| Compound | Space group | Method | Result |
|---|---|---|---|
| orthorhombic Hf3CuN | Cmcm, orthorhombic | DFT-r2SCAN | cell volume 316.4 Å³; number of formula units Z 4; volume per atom 15.82 Å³ |
| cubic ZnMo2O4 | Fd-3m, cubic | r2SCAN+U | unit cell volume 673.1 Å³; number of formula units Z 8; volume per atom 12.02 Å³ |